Simulation summary

## Se5Sn3TeZn3 (space group C2/m, #12)
DFT (r2SCAN) results
cell volume: 574.7 Å³
number of atoms in the cell: 24

## VNi2Ag (space group P4/mmm)
hybrid DFT (HSE06) results
cell volume V (4 atoms): 51.02 Å³

## GaLa3Tl2 (space group P-3m1, #164)
SOGGA11 results
remark: doubtful: the cell isn't fully relaxed
cell volume: 180.1 Å³
number of formula units Z: 1
volume per atom: 30.02 Å³

## ClOY (space group P4/nmm, #129)
DFT (PBEsol) results
unit-cell volume: 98.14 Å³
number of formula units Z: 2

## AuSn5Ge (space group P3m1)
DFT (r2SCAN) results
volume of the conventional unit cell: 2289 Å³
number of atoms in the cell: 77

## CdNi2O4 (space group I41/a, #88)
r2SCAN+U results
unit cell volume: 307.2 Å³
number of formula units Z: 4

## BaIn2Mg2 (space group P4/nmm, #129)
DFT (r2SCAN) results
cell volume: 298.6 Å³
number of formula units Z: 2

## NiAuZn10 (space group Imm2)
DFT (r2SCAN) results
conventional cell volume (24 atoms): 331.2 Å³
volume per atom: 13.80 Å³

## TiWC (space group I41md)
SevenNet-l3i5 (machine-learned potential) results
remark: doubtful: it relaxed to a cell whose proportions differ from the given one's by over 8%
cell volume (24 atoms): 303.3 Å³
volume per atom: 12.64 Å³

## Hg3Mg3S8Zn2 (space group C2/m, #12)
MACE-MPA-0+D3(BJ) (machine-learned potential) results
unit-cell volume: 641.6 Å³
number of atoms in the cell: 32

## As2O9Si3 (space group P63/m, #176)
PBE+D3 results
unit cell volume: 380.9 Å³
number of atoms in the cell: 28

## Li2NbS6Ta (space group R3, #146)
DFT (PBE) results
volume of the conventional unit cell (hexagonal axes): 584.3 Å³
number of formula units Z: 3
volume per atom: 19.48 Å³

## AlBa2SiZn2 (space group P-6m2, #187)
DFT (PBEsol) results
unit cell volume (Z = 1): 163.2 Å³

## AuF3Zn (space group Pmmm, #47)
DFT (r2SCAN) results
cell volume V (5 atoms): 80.85 Å³
volume per atom: 16.17 Å³

## GeNi (space group P213, #198)
HSE12s results
volume of the conventional unit cell (8 atoms): 100.8 Å³
volume per atom: 12.60 Å³

## HgIn4As4Se (space group R3m)
DFT (r2SCAN) results
volume of the conventional unit cell (hexagonal axes): 861.4 Å³
number of atoms in the cell: 30
volume per atom: 28.71 Å³

## Li3PS4 (space group I-42m)
DFT (r2SCAN) results
unit cell volume: 312.8 Å³
number of atoms in the cell: 16

## CsCdBr3 (space group P63/mmc)
PET-OMAD-S (machine-learned potential) results
unit cell volume (Z = 2): 336.6 Å³

## BeCN2 (space group Cmc21, #36)
DFT (r2SCAN) results
volume of the unit cell (32 atoms): 213.8 Å³

## AlBGaSb3 (space group Imm2, #44)
hybrid DFT (HSE06) results
unit cell volume: 301.2 Å³
number of formula units Z: 2

## Pb4STe3 (space group C2/m, #12)
PET-OMat-S (machine-learned potential) results
unit cell volume: 531.1 Å³
number of formula units Z: 2
volume per atom: 33.19 Å³

## alpha-PbO2-type GeO2
MACE-MPA-0 (machine-learned potential) results
conventional cell volume: 114.7 Å³
number of formula units Z: 4

## CN3Ta3V (space group P3m1, #156)
DFT-LDA results
unit cell volume: 81.05 Å³
number of formula units Z: 1

## Li3Se4V (space group P-43m, #215)
DFT (r2SCAN) results
conventional cell volume: 232.8 Å³
number of atoms in the cell: 8

## CrI2 (space group P21, #4)
SevenNet-l3i5+D3(BJ) (machine-learned potential) results
volume of the unit cell: 187.4 Å³
number of formula units Z: 2
volume per atom: 31.23 Å³

## AsCrO4 (space group Cmmm, #65)
DFT (r2SCAN) results
unit cell volume: 113.9 Å³
number of atoms in the cell: 12

## Mn3Si (space group Fm-3m)
hybrid DFT (HSE06) results
remark: doubtful: the run may have ended in a false, metastable or unconverged electronic or spin state
conventional cell volume (16 atoms): 173.0 Å³

## LiO4SeTl (space group P63, #173)
DFT (r2SCAN) results
unit cell volume (14 atoms): 229.6 Å³

## Br2CdCl2Cs2 (space group I4/mmm, #139)
DFT-LDA results
volume of the unit cell: 456.3 Å³
number of atoms in the cell: 14

## Ta3W2Mo2 (space group P-1)
DFT (r2SCAN) results
volume of the conventional unit cell (Z = 1): 116.1 Å³

## O8Si3Zr (space group R3m, #160)
PET-OMAD-S+D3(BJ) (machine-learned potential) results
cell volume V (hexagonal axes, Z = 3): 712.6 Å³
volume per atom: 19.79 Å³

## chalcopyrite CuGaS2
CHGNet 0.3.0+D3(BJ) (machine-learned potential) results
volume of the conventional unit cell (Z = 4): 290.8 Å³